Simulation summary

We ran DFT-r2SCAN on Pt2Pd2Rh (space group R-3m, rhombohedral) and found that its unscreened Drude plasma frequency ħω_p is 6.41 eV, its minimum Drude plasma frequency over polarization directions is 4.73 eV, its plasmonic figure of merit −ε′/ε″ at 633 nm is 0.91, its percentage of solar radiation absorbed by an opaque slab is 23 %, its light transmittance τ_v of a 10 nm layer is 17 % and its energy width ΔE of the hyperbolic window is 0.00 eV.